DFT results

When trigonal Y3As2P (P-3m1) is calculated with r²SCAN, the free-carrier plasma frequency is 1.73 eV, the square root of the mean-square Fermi velocity is 5.93 ×10⁵ m/s, the λ × ρ_0 is 99.2 ×10⁻¹⁶ Ω m², the minimum plasma energy ħω_p is 1.72 eV, the ω_p,max is 1.74 eV and the ρλ product along the best axis is 98.5 ×10⁻¹⁶ Ω m².
When the (10-10) face of trigonal Rb3Sb2Br9 (P-3m1) (RbBr-terminated, with 2 Br beneath, from the bulk band edges) is calculated with HSE06, the surface ionization potential (IP) is 5.61 eV.
When the (110) face of cubic Li2CaGe (Fm-3m) (thickness t = 11.6 Å) is calculated with r2SCAN+D3(BJ)-ATM (remark: doubtful), the work function Φ is 2.91 eV.
We ran r2SCAN+rVV10 with HSE06 band edges on H at an interstitial site (H_i) in orthorhombic GeP2 (Pbam) (growth conditions most conducive to defect formation) (remark: further charges may be stable) and found that its formation energy at the VBM for charge state +1 is 0.35 eV, its formation energy at the VBM for charge state 0 is 1.59 eV and its formation energy at the VBM for charge state -1 is 2.72 eV.
We ran r2SCAN+rVV10 on rhombohedral Cs3Sc4Se8 (R-3m) and found that its density is 4.50 g/cm^3, its signed distance to the hull of all other phases (positive above) is 45 meV/atom, its cohesive energy is 4.52 eV atom⁻¹ and its DOS at E_F is 0.22 per eV per atom.
When rhombohedral Co3TeO6 (R3) is calculated with r2SCAN+U, the ΔH_f is -1.29 eV atom⁻¹.
When cubic La6BiSe8 (Fm-3m) is calculated with LDA, the volume per atom is 28.5 A^3/atom.
When LaNi2Ge (R-3m) is calculated with r²SCAN, the avg. Bader vol. (La) is 22.7 Å³, the avg. Bader vol. (Ni) is 15.3 Å³ and the avg. Bader vol. (Ge) is 18.7 Å³.
When hexagonal CaP (P-6m2) is calculated with r²SCAN, the formation energy relative to the convex hull is 42 meV/atom, the cohesive energy is 3.98 eV atom⁻¹ and the density is 2.43 g/cm^3.
When trigonal CsV(SO4)2 (P-3) (evaluated at temperature T = 300 K) is calculated with r2SCAN+U, the lattice thermal conductivity κ_L of an individual 100 nm crystallite along the c axis is 0.72 W/m·K.
When rhombohedral FeAlO3 (R-3) is calculated with r2SCAN+U (remark: without LO-TO splitting), the maximum zone-center phonon frequency (no LO-TO splitting) is 716 1/cm.
We ran HSE06 on orthorhombic HfZr4 (Immm) (remark: doubtful: the cells may differ in a second way, such as a distortion that only some of them made, so their differences needn't come from the stated change) and found that its electronic density of states near the Fermi level (within about 0.2 eV) is 0.595 states/eV per atom.